Simulation summary

| Compound | Space group | Theory | Result |
|---|---|---|---|
| KRu2Sb2 | I4/mmm | DFT (r2SCAN) | unit cell volume 249.5 Å³; number of formula units Z 2 |
| NiPt5Cu4Ga2 | C2/m | hybrid DFT (HSE06) | unit cell volume 323.9 Å³; number of formula units Z 2; volume per atom 13.50 Å³ |
| ordered Ta0.5Nb0.5C | P-6m2 | DFT (PBE) | unit cell volume 44.84 Å³; number of atoms in the cell 4 |
| LiMg6Ni | I4/mmm | DFT (r2SCAN) | unit cell volume (Z = 2) 302.7 Å³; volume per atom 18.92 Å³ |
| CdZn2SeS2 | Cc | DFT (LDA) | unit cell volume (24 atoms) 514.9 Å³; volume per atom 21.46 Å³ |
| ScPd3Au3 | R-3 | DFT (r2SCAN) | unit cell volume (hexagonal axes, Z = 6) 697.2 Å³; volume per atom 16.60 Å³ |
| In2GaSeS3 | P3m1 | r2SCAN+D3(BJ) | unit cell volume 172.6 Å³; number of atoms in the cell 7 |
| Ca2BiNbO6 | Pmm2 | DFT (PBEsol) | unit cell volume (10 atoms) 163.3 Å³; volume per atom 16.33 Å³ |
| DyCuOTe | P4/nmm | DFT (PBEsol) | unit cell volume (Z = 2) 146.5 Å³ |
| Ag2CdGeS4 | I-42m | DFT (LDA) | unit cell volume 347.6 Å³; number of atoms in the cell 16 |
| L10 NiZn | P4/mmm | DFT (PBE) | unit cell volume (Z = 1) 24.14 Å³ |
| praseodymium disilicide | I4_1/amd | DFT (r2SCAN) | unit cell volume 254.0 Å³; number of atoms in the cell 12 |
| SnGeP2 | I-42d | PET-MAD-S 1.6 (machine-learned potential) | unit cell volume (16 atoms) 359.6 Å³ |
| RuRhAl2 | Fm-3m | DFT (r2SCAN) | unit cell volume (Z = 4) 210.9 Å³ |
| KCuO | I4/mmm | PW91 | unit cell volume (24 atoms) 491.1 Å³ |
| Si2CSn | Fmm2 | rev-vdW-DF2 | unit cell volume (Z = 4) 306.4 Å³ |
| vysotskite (palladium(II) sulfide) | P4_2/m | DFT (r2SCAN) | unit cell volume (16 atoms) 278.1 Å³ |
| Co2Al2GaSi | Imma | DFT (r2SCAN) | unit cell volume 323.8 Å³; number of atoms in the cell 24 |
| calcite calcium carbonate | - | DFT (r2SCAN) | unit cell volume (hexagonal axes) 367.8 Å³; number of atoms in the cell 30 |
| W3Ni2 | I4/mmm | DFT (PBE) | unit cell volume 140.2 Å³; number of formula units Z 2 |
| wurtz-stannite Cu2CdSiS4 | - | DFT (r2SCAN) | unit cell volume 305.8 Å³; number of atoms in the cell 16 |
| LiV2O6H | P2/c | r2SCAN+rVV10 | unit cell volume (Z = 2) 199.8 Å³; volume per atom 9.990 Å³ |
| MgCdHgSe3 | P3m1 | DFT (PBEsol) | unit cell volume (Z = 1) 166.3 Å³ |
| LiAg3 | Pm-3m | PET-MAD-S 1.6 (machine-learned potential) | unit cell volume (Z = 1) 66.45 Å³; volume per atom 16.61 Å³ |
| Ni3Ti-type ZrPd3 | - | r2SCAN+D4 | unit cell volume (Z = 4) 254.2 Å³ |
| K2SiP2 | Ibam | r2SCAN+rVV10 | unit cell volume (20 atoms) 532.8 Å³ |
| Ta8CuRuRh2 | I4/mmm | DFT (LDA) | unit cell volume 383.4 Å³; number of formula units Z 2 |
| ordered CuGa0.5Al0.5S2 | Pmn2_1 | DFT (r2SCAN) | unit cell volume 295.5 Å³; number of atoms in the cell 16 |
| TaReMo2P4 | Pmm2 | DFT (PBE) | unit cell volume 118.3 Å³; number of formula units Z 1; volume per atom 14.79 Å³ |
| RaAgAu | Pmmm | DFT (r2SCAN) | unit cell volume 184.1 Å³; number of atoms in the cell 6 |
| HfTiGe2 | Amm2 | DFT (PBEsol) | unit cell volume 135.3 Å³; number of formula units Z 2 |
| SbOBr | Pnma | r2SCAN+D4 | unit cell volume (Z = 4) 297.8 Å³; volume per atom 24.82 Å³ |